First-principles data

When V2Mo2S5Se3 in P3m1 is calculated with PBE+D3(BJ), the volume of the conventional unit cell is 214.4 Å³, the number of atoms in the cell is 12 and the volume per atom is 17.86 Å³.

We ran r2SCAN on LiSc3Sb2Te2 in No. 166 and found that its volume of the conventional unit cell (hexagonal axes, 24 atoms) is 619.4 Å³.

We ran PBEsol on CaAu2 in No. 74 and found that its volume of the conventional unit cell (Z = 4) is 260.8 Å³.

When Ba5SrZn2 in No. 139 is calculated with HSE06, the volume of the conventional unit cell is 789.6 Å³ and the number of formula units Z is 2.

When BaAlCu2 in No. 160 is calculated with WC, the volume of the conventional unit cell (hexagonal axes) is 268.7 Å³ and the number of formula units Z is 3.

When LiPdSn2 in No. 225 is calculated with PBEsol, the volume of the conventional unit cell is 297.9 Å³ and the number of atoms in the cell is 16.

We ran PBEsol on LuPt2Al3 in No. 191 and found that its volume of the conventional unit cell (6 atoms) is 101.1 Å³.

We ran LDA on Pd2CuZn5 in No. 139 and found that its volume of the conventional unit cell is 207.9 Å³ and its number of atoms in the cell is 16.